Computed values

1. Hf<sub>2</sub>Se<sub>3</sub>Te (P2<sub>1</sub>/m, monoclinic): PBE+D3(BJ) conventional cell volume 305.5 Å³, number of formula units Z 2
2. NiTiGe (Pnma, orthorhombic): DFT-LDA unit-cell volume (Z = 4) 157.2 Å³, volume per atom 13.10 Å³
3. Al<sub>2</sub>TiO<sub>5</sub> (aluminium titanate) (Pnma, orthorhombic): r²SCAN cell volume 326.1 Å³, number of atoms in the cell 32
4. Co<sub>2</sub>Mo<sub>2</sub>W (I4mm, tetragonal): GGA-PBEsol cell volume 133.6 Å³, number of atoms in the cell 10
5. bulk Janus 3R-MoSSe: vdW-DF-C09 volume of the conventional unit cell (hexagonal axes) 167.4 Å³, number of atoms in the cell 9
6. Ge<sub>2</sub>SSe (R-3m, rhombohedral): rev-vdW-DF2 cell volume V (hexagonal axes) 253.0 Å³, number of formula units Z 3
7. PbTa2O6 (P-31m): r²SCAN conventional cell volume (9 atoms) 130.8 Å³, volume per atom 14.53 Å³
8. Al<sub>3</sub>In<sub>3</sub>P<sub>5</sub>As (Cm, monoclinic): r²SCAN volume of the conventional unit cell (Z = 2) 561.3 Å³
9. IrScMnO<sub>6</sub> (P-31c, trigonal): r²SCAN+U volume of the conventional unit cell (18 atoms) 187.6 Å³
10. Cd<sub>2</sub>SrN<sub>2</sub> (P-3m1, trigonal): r²SCAN conventional cell volume (Z = 1) 82.59 Å³, volume per atom 16.52 Å³
11. RuMn<sub>2</sub>Ba<sub>3</sub>O<sub>9</sub> (R-3m, rhombohedral): r²SCAN cell volume V (hexagonal axes, 45 atoms) 598.0 Å³, volume per atom 13.29 Å³
12. tetragonal germanium(IV) sulfide (I-42d, tetragonal): r²SCAN+D3(BJ) unit cell volume (Z = 4) 278.6 Å³